Simulation summary

When Ti2PtS3Se3 (space group P3m1) is calculated with HSE06+D3(BJ), the bulk modulus is 52 GPa.